triclinic C9H9Br3N2O3 [P-1, triclinic]
functional: r2SCAN+rVV10
effective mass of electrons: 6.80 m0